First-principles data

HSE06+D3 run on hexagonal BiBO3 (bismuth orthoborate) (P6322) finished: net moment m per formula unit = 0.00 Bohr magnetons
HSE06+D3 run on rhombohedral MgHfO3 (magnesium hafnate) (R-3) finished: net moment m per formula unit = 0.00 Bohr magnetons